Simulation summary

SrPd5(11-21) (P6/mmm) on MgPdF6(01-12) (R-3) / r2SCAN+rVV10 / shortest distance across: 2.05 Å / interface dipole: -3.33 eV
Al2TiHf (P4/mmm), sheared by +4.5% between the [001] and [110] axes / DFT (PBEsol) (remark: without LO-TO splitting) / highest zone-center phonon: 324 cm⁻¹
chalcopyrite-type zinc tin antimonide, uniaxially strained by +0.8% along [110] / hybrid DFT (HSE06) / calculated smallest direct gap: 0.450 eV; vs lab value: unstrained ZnSnSb2 (chalcopyrite, I-42d): band gap 0.4 eV
Hf4Mo2Ga3C3 (C2/c) / DFT (r2SCAN) / nearest neighbours (Mo–C): 2.11 Å / nearest neighbours (Hf–C): 2.24 Å / nearest neighbours (Ga–Ga): 2.73 Å
RbIn2AcCl6 (R3) / r2SCAN+rVV10 / electrons per atom (filled shells, Rb 4p): 6.0 / band centre from the valence band top (filled shells, Rb 4p): -9.74 eV / electrons per atom (filled shells, In 5s): 1.9 / band centre from the valence band top (filled shells, In 5s): -1.89 eV / electrons per atom (filled shells, In 5p): 0.8 / electrons per atom (filled shells, Ac 6d): 1.5
Nb3TiLaBa4O15 (P3m1) / DFT (r2SCAN) / energy above hull: 40 meV/atom / cohesive energy: 6.55 eV/atom / density: 6.33 g/cm³
RuKCl4 (P-1) / r2SCAN+rVV10 / quadrupole coupling size (Ru): 199 MHz / highest NQR line (Ru): 59.6 MHz
Cd2CuO3 (Immm), start: HSE06 / spin-polarised G0W0 from HSE06 / margin from the conduction edge up to the lowest empty d level by G0W0 from HSE06: 2.05 eV
Zr3N (R-3c), point defect V_N^{0}, supercell size: 32 atoms, chemical potential limit: N-rich / hybrid DFT (HSE06) (remark: doubtful: it includes the strain energy of another functional's geometry) / formation energy: 3.90 eV
BiZnMg6 (Amm2) / DFT (r2SCAN) / formation energy: -0.01 eV per atom
PtPdCo (C2/m) / DFT (r2SCAN) / quadrupole coupling size (Pd): 43.5 MHz / highest NQR line (Pd): 13.0 MHz
BaTe3O7 (P2_1/c) / DFT (r2SCAN) / elastic constant (C11): 85.2 GPa / elastic constant (C12): 24.8 GPa / elastic constant (C13): 21.3 GPa / elastic constant (C22): 77.9 GPa / elastic constant (C23): 22.6 GPa / elastic constant (C33): 49.6 GPa
Pd5Pb (R32) / hybrid DFT (HSE06) / lowest optical phonon at the zone centre (negative if imaginary): 62.29 cm⁻¹
IrNaFr2F6 (Fm-3m) / r2SCAN shifted to the HSE06 gap+SOC / onset of direct absorption at 10 per μm: 8.62 eV / direct absorption at 589 nm: 0.00 per μm / efficiency of an ideal solar cell 0.5 μm thick by direct absorption: 0.0 %
ramsdellite MnO2 (Pnma) / r2SCAN+U / magnetic moment: 0.00 μB per atom
ZnFeSrP (P4/nmm) / DFT (r2SCAN) / mean field temperature: 520 K / Curie Weiss temperature: -890 K / magnon bandwidth: 398 meV / fastest magnon speed: 100 km/s